Mo<sub>3</sub>WS<sub>8</sub> (Imm2) by MACE-MPA-0+D3(BJ) (machine-learned potential) -> volume of the unit cell 428.7 Å³, number of formula units Z 2
ScCrOSe<sub>2</sub> (Pnma) by DFT (r2SCAN) -> unit cell volume (20 atoms) 347.2 Å³, volume per atom 17.36 Å³
YCuC2 (Amm2) by DFT (LDA) -> volume of the conventional unit cell 94.80 Å³, number of atoms in the cell 8
Hf<sub>3</sub>ZrSe<sub>8</sub> (P2/m) by PET-OMAD-S+D3(BJ) (machine-learned potential) -> cell volume (12 atoms) 270.6 Å³